When monoclinic C16H14IN5 in #4 is calculated with r2SCAN+rVV10, the hole effective mass along the b axis is 6.7 m0, the effective mass of holes at 4° to the a-axis is 9.4 m0 and the hole effective mass at 4 degrees from the direction perpendicular to the ab plane is 41 m0.
We ran r²SCAN on orthorhombic Zr3Ca5F22 in #18 and found that its hole effective mass along the b axis is 4.0 m0 and its hole effective mass along a is 32 m0.
We ran r2SCAN+rVV10 on monoclinic PaOBr in #12 and found that its hole effective mass along the b axis is 8.0 m0 and its hole effective mass along a is 10 m0.
We ran r2SCAN+rVV10 on YCl3·6H2O in P2/c and found that its hole effective mass at 22° from [101] is 8.4 m0, its hole effective mass along the b axis is 14 m0 and its hole effective mass at 7° from [10−1] is 22 m0.
We ran r2SCAN+rVV10 on monoclinic Cd2HgCl6 in #12 and found that its hole effective mass along the b axis is 1.5 m0, its hole eff. mass (7° from c) is 1.6 m0 and its hole effective mass at 7° from the a* axis is 2.3 m0.
We ran r2SCAN+rVV10 on tetragonal AlIn4CuSe8 in #111 and found that its hole eff. mass (ab plane) is 1.2 m0 and its effective hole mass along the crystallographic c axis is 16 m0.
When monoclinic InSnBF6 in #5 is calculated with r2SCAN+rVV10, the hole effective mass along the b axis is 0.48 m0, the hole effective mass at 20 degrees from the direction perpendicular to the ab plane is 2.2 m0 and the effective mass of holes at 20° to the a-axis is 2.9 m0.
When PbGeF6 in R-3 is calculated with r²SCAN, the hole eff. mass (ab plane) is 11 m0 and the effective hole mass along the crystallographic c axis is 4.8 m0.